Computed values

Calculations on C₃H₉Cl₃GaOP (Cc) with r2SCAN+rVV10 yield a minimum hydrogen–carbon bond distance d_min of 1.09 angstrom, a minimum phosphorus–oxygen bond distance d_min of 1.54 angstrom, a minimum gallium–oxygen bond distance d_min of 1.84 angstrom and a minimum gallium–chlorine bond distance d_min of 2.17 angstrom.
With r2SCAN meta-GGA, we obtain for Y₃Cu₄Ag₂ (C2/m) a computed bandgap energy of 0.00 eV.
Calculations on the 99Ru Mössbauer spectrum of LaYRu (I4mm) with r2SCAN+rVV10 yield an isomer shift (IS) at the Ru site relative to Ru metal of 0.07 mm/s, a Ru Mössbauer quadrupole coupling constant e²qQ of 0.43 mm/s, a principal EFG component Vzz at the Ru site of 5.56 ×10²¹ V/m² and a ηQ(Ru) of 0.00.
With r2SCAN meta-GGA, we obtain for amorphous ScTaO4 on 4H-SiC (remark: a learned potential made the glass) a gate dielectric density of 5.611 g/cm³ and an ε_inf (insulator) of 3.879.
Calculations on Fe₂Rh₃Pt₂ (C2/m) with PET-OMat-S (machine-learned potential) (remark: not the ground state) yield a formation energy of -0.11 eV atom⁻¹.
With r2SCAN meta-GGA, we obtain for CaCuSi₂ (P2₁/m) an average Bader volume of Ca of 13.2 Å³, an average Bader volume of Cu of 15.8 Å³ and an average Bader volume of Si of 20.8 Å³.
Calculations on Mg₂Pd₃Sn (R-3m) with HSE06 hybrid DFT yield a computed bandgap energy of 0.00 eV.
Calculations on GdCd₄O(BO₃)₃ (Cm) with BEEF-vdW yield a unit cell dimension a of 8.055 angstrom, a b lattice parameter of 16.006 angstrom, a unit cell dimension c of 3.579 angstrom and a unit-cell angle β of 100.31 °.